First-principles data

Ce3Cu3Sb4 (I-43d) by r2SCAN -> max. atomic-sphere spin moment ms 1.00 μ_B, energy difference E_non-AM − EAM between the most stable non-altermagnetic and altermagnetic orders -2.5 meV per magnetic atom
ScTiCo2, (110)-oriented film, thickness of about 8 Å, with substitution of the outermost Sc by Y by PBEsol -> workfunction 3.5 eV
monoclinic Mg2InBi (No. 11) by r²SCAN+rVV10 -> shear elastic modulus 15.5 GPa, elastic modulus (E) 41.5 GPa, Poisson coefficient 0.34, ρ 6.12 g/cm3, bulk modulus under hydrostatic loading 41.9 GPa, A^U 0.24
orthorhombic Na4Cr2O8·3H2O (No. 43) by r2SCAN -> electric field gradient (EFG) Vzz at chromium nuclei -0.56 ×10²¹ V/m², chromium electric field gradient (EFG) asymmetry parameter 0.90, Cr quadrupolar coupling constant CQ (absolute value) 2.03 MHz, frequency of the uppermost Cr NQR line 1.14 MHz
orthorhombic Sc3Au2Zn2 (No. 65) by r2SCAN -> CIELAB lightness 73, redness (a*) 5, CIE 1976 b* coordinate 10, CIE 1976 a,b chroma 11
orthorhombic Cs2Li14Pb3O14 (No. 71), conduction-band electrons by HSE06 + SOC -> largest ratio of power factor to scattering time at 300 K 3.1 ×10¹⁰ W/(m K² s), largest ratio of power factor to scattering time at 600 K 8.4 ×10¹⁰ W/(m K² s), largest ratio of power factor to scattering time at 900 K 14 ×10¹⁰ W/(m K² s)
TaMo3Se6Te2 (Cm), +1% uniaxial strain along [100] by r²SCAN+D3(BJ) -> a-axis length 27.38 Å, lattice parameter b 3.394 Å, cell length c 5.882 Å, ρ 7.449 g/cm3, mean nearest-neighbour distance 2.571 Å, shortest Mo nearest-neighbour distance 2.531 Å
glassy Ge0.42Si0.14Te0.27Se0.17 by r²SCAN+rVV10 (remark: a learned potential made the glass) -> high-frequency dielectric constant 13.2, ε_static 18.1
monoclinic CaAcAlS4 (No. 11) by r2SCAN -> CBM effective mass 0.50 mₑ
monoclinic AgInGa4Te8 (No. 5) by r²SCAN+rVV10 -> calculated smallest direct gap 0.57 eV, calculated band gap including spin-orbit coupling 0.39 eV
cubic Ir3InB (No. 221) by r2SCAN -> ΔEf -0.1 eV atom⁻¹
monoclinic Sr2Co2As2N (No. 12) by r2SCAN -> max. atomic-sphere spin moment ms 1.50 μ_B
trigonal BiFeSbO6 (No. 147), T = 600 K by r²SCAN+U -> heat-carrier mean free path (median) 32 nm, v_median of heat-carrying phonons 2.8 km/s, median τ of heat-carrying phonons 8.8 ps
monoclinic Ca2N2F (No. 15), (001)-plane biaxial strain: -2% by r2SCAN -> wavenumber of the lowest-lying optical phonon at the Brillouin zone centre (negative if imaginary) 143.1 cm^-1
orthorhombic Sc2W3O12, O monovacancy (V(O)), Wyckoff 8d, x = 0.24, y = 0.32, z = 0.49, optimal growth conditions for forming this defect by r²SCAN with HSE06 band edges -> formation energy for EF in the middle of the band gap 1.41 eV
rhombohedral Mg8Ag6Zn (No. 148) by r2SCAN -> unscreened intraband plasma energy 6.26 eV, minimum Drude plasma frequency over polarization directions 6.07 eV, lowest bulk plasmon energy 8.68 eV, quasi-static Q_LSPR (−ε1/ε2) at 633 nm 1.3, solar absorptance of an opaque sample 23 %, luminous transmittance of a 10 nm thick film 33 %
tetragonal ZrPd6Ga (No. 123) by rev-vdW-DF2 -> electronic DOS in a window of about ±0.4 eV centered on the Fermi energy 0.460 states/eV per atom
monoclinic RuSbO4 (No. 14) by r2SCAN -> root-mean-square displacement of Ru along one axis at 298 K 0.048 Å, root-mean-square displacement of Sb along one axis at 298 K 0.049 Å, root-mean-square displacement of O along one axis at 298 K 0.072 Å
La2Rh4PtSn3 (P-4m2) by r2SCAN -> Im ε_inter at ħω = 3 eV 11, Im ε_inter at ħω = 5 eV 7.0
Rh2O3(III)-type In2O3 by HSE06 -> calculated bandgap 2.6 eV [experiment: In2O3 (Ia-3): band gap = 2.61 eV]
27R-SiC, T = 300 K by r2SCAN -> heat-carrier mean free path (median) 660 nm, v_median of heat-carrying phonons 7.0 km/s, median τ of heat-carrying phonons 94 ps
monoclinic K2Co(SeO3)2 (No. 12) by r²SCAN+U and HSE06 -> maximum polar-mode LO frequency ωLO 825 cm^-1
RbS3 (P-1) by r²SCAN+rVV10 -> calculated bandgap 1.1 eV
triclinic C6H12N6O10Zn (No. 2) by r²SCAN+rVV10 -> root-mean-square displacement of Zn along one axis at 298 K 0.128 Å, root-mean-square displacement of C along one axis at 298 K 0.122 Å, root-mean-square displacement of O along one axis at 298 K 0.160 Å, root-mean-square displacement of N along one axis at 298 K 0.132 Å, root-mean-square displacement of H along one axis at 298 K 0.196 Å